- Ni₂P₂O₇ (space group P3̄1m, No. 162), gap: HSE06, wavelength: 589, thickness: 500: an independent-particle absorption spectrum (r2SCAN+U, shifted to HSE06's gap) calculated absorption onset offset E_onset − Eg 0.05 eV, variation of the optical absorption onset with polarisation 0.14 eV, α at λ = 589 nm 0.00 per μm, theoretical maximum solar cell efficiency for a film 500 nm thick 0.0 %, RI at 589 nm 1.69, double refraction for 589 nm light 0.038